Simulation summary

Crystal  Symmetry  Case  Method  Remark  Result
MnFe(PO4)2  Pmn21  at 600 K  r²SCAN+U  -  lattice thermal conductivity (κ_l) along [100] 2.8 W m⁻¹ K⁻¹; phonon thermal conductivity along b 2.4 W m⁻¹ K⁻¹; κ_L along c 2.4 W m⁻¹ K⁻¹
BaRhAuP  P4/nmm  -  r2SCAN meta-GGA  metallic, and in good metals electrons carry most of the heat  B/G 2.26; longitudinal wave velocity 3.79 km/s; speed of sound (transverse waves) 2.00 km/s; average acoustic velocity 2.23 km/s; Θ_D 235 K; κ_L,min 0.54 W m⁻¹ K⁻¹
BeRb2Cl4  P21/m  -  r²SCAN+rVV10  -  number of electrons in occupied 4p states per Rb atom 6.0; Rb 4p-band center vs. VBM (occupied states) -8.38 eV; number of electrons in occupied 3p states per Cl atom 5.6; Cl 3p-band center vs. VBM (occupied states) -1.10 eV
Sr3BaAs3  P213  -  r²SCAN+rVV10  -  number of electrons in occupied 5p states per Ba atom 6.0; barium 5p band centre (filled states only, Fermi level at zero) -12.71 eV; number of electrons in occupied 4s states per As atom 1.8; arsenic 4s band centre (filled states only, Fermi level at zero) -8.98 eV; number of electrons in occupied 4p states per As atom 4.8; arsenic 4p band centre (filled states only, Fermi level at zero) -0.89 eV
Er2SrO4  Pnma  -  r2SCAN meta-GGA  -  modulus of elasticity in shear 74.4 GPa; Young's modulus (Y) 188 GPa; Poisson ratio 0.26; mass density 8.13 g/cm^3; bulk modulus 128 GPa; universal anisotropy factor A_U 0.16
CaY2AlN  P4/mmm  -  r2SCAN meta-GGA  metallic, and in good metals electrons carry most of the heat  B/G 1.24; longitudinal wave velocity 6.57 km/s; speed of sound (transverse waves) 4.10 km/s; average acoustic velocity 4.52 km/s; Θ_D 479 K; κ_L,min 1.0 W m⁻¹ K⁻¹
Fe4Al3  I4/mmm  +4.5% uniaxial strain along [001], other dimensions held  r2SCAN meta-GGA  without LO-TO splitting  highest-frequency Γ mode without LO–TO splitting 321 cm^-1
AsSeS  C2/m  electrons  r²SCAN + SOC  The undoped crystal's own electrons and holes change the coefficient by 10 μV/K or more up to 10¹⁹ per cm³ at 600 K and up to 10²⁰ at 900 K, and the second set's often at heavier doping and lower temperature too. Those values hang on the gap, and on giving electrons and holes the same relaxation time. r2SCAN usually makes a gap too narrow. HSE06 gives these bands a gap of 0.69 eV  (PF/τ)_max (300 K) 6.2 ×10¹⁰ W/(m K² s); (PF/τ)_max (600 K) 20 ×10¹⁰ W/(m K² s); (PF/τ)_max (900 K) 38 ×10¹⁰ W/(m K² s)
AuSrSi  P-6m2  -  HSE06 hybrid DFT  -  B_0 65 GPa
SnWO4 (110) [Pnna] on a Se (10-10) [P3121] substrate  -  -  r²SCAN+rVV10  -  ideal work of separation 0.302 J/m^2; minimum interfacial distance 2.99 Å; interface dipole potential 0.495 eV
GaNi3La2Ge4  P-4m2  -  r2SCAN meta-GGA  -  mean ε2 over 800–2500 nm (interband only, no Drude term) 25
PaKN2  R-3m  -  r2SCAN meta-GGA  -  electric field gradient V_zz at N 2.05 ×10²¹ V/m²; η of the EFG at N 0.00; N quadrupolar coupling magnitude 1.01 MHz; highest ν_NQR(N) 0.758 MHz
ZnZr8N4  I4/m  -  r2SCAN meta-GGA  -  interband ε_2 at 0.5 eV 46; interband ε_2 at 0.75 eV 39; interband ε_2 at 1 eV 36; interband ε_2 at 1.25 eV 31; interband ε_2 at 1.5 eV 23; interband ε_2 at 2 eV 18
Hg5CdTe6  P31m  -  DFT (PBEsol)  -  B_0 41 GPa
ZnTiO3 (zinc metatitanate)  Cmc21  (010) slab, film 13.7 angstroms in thickness  DFT (PBEsol)  -  specific surface energy 0.51 J/m^2
CuNi2Sb  I4/mmm  -  r2SCAN meta-GGA  -  volume-specific absorption cross-section σ_abs/V of a small sphere in H₂O (400–700 nm) 17 μm²/μm³; volume-specific absorption cross-section σ_abs/V of a small sphere in H₂O (700–1350 nm) 12 μm²/μm³
MoSi2-type Au2Al  I4/mmm  (001) surface  r2SCAN meta-GGA  -  specific surface energy 1.22 J/m^2
In5Cu2Y  Immm  -  r2SCAN meta-GGA  -  electric field gradient V_zz at Y 3.97 ×10²¹ V/m²; η of the EFG at Y 0.37; electric field gradient V_zz at Cu 0.86 ×10²¹ V/m²; η of the EFG at Cu 0.18; Cu quadrupolar coupling magnitude 4.55 MHz; highest ν_NQR(Cu) 2.29 MHz
CuRh3La2P4  P-4m2  -  r2SCAN meta-GGA  -  interband ε_2 at 3 eV 12; interband ε_2 at 5 eV 9.1
CrTl3K3Br8  C2/m  -  r²SCAN+U+rVV10  -  onset of opposite-spin states below the top of the valence band 0.96 eV; spin splitting between the conduction band edges 1.43 eV
Sc2Mo3O12 (scandium molybdate)  Pbcn  point defect Mg_Sc  r²SCAN with HSE06 band edges  -  unpaired electron count at charge +1 0.00; unpaired electron count at charge 0 1; unpaired electron count at charge -1 0.00
Cd2HgTe3  Cc  (33-1) slab, Cd2HgTe3-terminated, with Cd2HgTe3 beneath, from the bulk band edges  r²SCAN+rVV10  -  surface ionization potential (IP) 5.35 eV
Ni7SiAs2P2  I4/mmm  -  r2SCAN meta-GGA  -  average volume per atom 13.2 Å3/atom
Ga3InAs3P  Pm  -  DFT (PBEsol)  -  ΔH_f -0.28 eV per atom
MoK2O3S  C2/m  -  r2SCAN meta-GGA  -  average volume per atom 20.4 Å3/atom
Zn3MgF8  Cm  -  r²SCAN + SOC  -  spin-splitting energy ΔE (VB) 1 meV; conduction-band spin splitting 0.00 meV
CuP10  P-1  interstitial H  r²SCAN+rVV10 with HSE06 band edges  -  zero-phonon line (ZPL) for hole capture at q = -1 0.96 eV; relaxation energy for hole capture in charge state -1 0.26 eV; average phonon energy for hole capture in charge state -1 53 meV; lower-bound estimate of the Huang–Rhys parameter S for hole trapping in charge state -1 4.9; classical energy barrier for hole capture by multiphonon emission at charge -1 0.46 eV; photoluminescence peak energy for radiative recombination of a valence-band hole with the defect in charge state -1 0.70 eV
InMg3Ba2  R-3m  -  r2SCAN meta-GGA  -  λ_dip (reflectance) 440 nm; dip reflectance 48 %
PtPdCa3  P21/c  -  r2SCAN meta-GGA  -  mean Bader atomic volume of calcium 16.1 Å3; mean Bader atomic volume of palladium 42.5 Å3; mean Bader atomic volume of platinum 40.4 Å3
HfGeAs  P4/nmm  -  DFT (PBEsol)  -  resistivity ρ at 300 K 18.5 micro-ohm cm
Heusler InAu2Y  -  -  r2SCAN meta-GGA  -  interband ε_2 at 3 eV 5.9; interband ε_2 at 5 eV 6.4
Fe3Co3Si2  R3m  -  r2SCAN meta-GGA  -  B_0 241 GPa